RbZnAuS2 (Cmme, No. 67) by MACE-MPA-0 (machine-learned potential) -> unit-cell volume (Z = 4) 543.1 Å³
FePS3 (C2/m) by r2SCAN0 -> unit-cell volume 415.8 Å³, number of formula units Z 4, volume per atom 20.79 Å³
Ta2NiIrPt2Zn2 (C222, No. 21) by CHGNet 0.3.0 (machine-learned potential) -> unit-cell volume (Z = 2) 241.4 Å³
BiTh2O2 (I4/mmm, No. 139) by r²SCAN -> unit-cell volume (Z = 2) 211.8 Å³
titanium(IV) oxide (TiO2) (P3221, No. 154) by rigid-ion Morse (force field) -> unit-cell volume (Z = 3) 172.7 Å³
1T-silicon ditelluride by HSEsol+SOC -> unit-cell volume (3 atoms) 81.83 Å³
Ge3C5 (P-43m) by PBE -> unit-cell volume 84.17 Å³, number of atoms in the cell 8, volume per atom 10.52 Å³
Li2RhGa (F-43m, No. 216) by rSCAN -> unit-cell volume (16 atoms) 210.6 Å³
BaPdSiGe2 (I4mm, No. 107) by r²SCAN -> unit-cell volume 210.8 Å³, number of formula units Z 2
bcc cobalt metal by revPBE -> unit-cell volume (2 atoms) 22.79 Å³
Mg4PtCu (I422, No. 97) by LDA -> unit-cell volume 209.8 Å³, number of formula units Z 2
Nd3(OH)9·4H2O (Pm, No. 6) by r2SCAN+rVV10 -> unit-cell volume (66 atoms) 590.7 Å³